DFT results

Q: What does PBEsol+DMFT give for Ta5Ru in Cmmm?
A: The coefficient of the T-linear term in the electronic heat capacity is 11.202 mJ/(mol K²).

Task: estimate the r2SCAN, harmonic, at constant volume result for CuAg in P4/nmm, no. 129.
Answer: lattice specific heat at 298 K in the harmonic approximation (r2SCAN) 47.8 J/(mol K)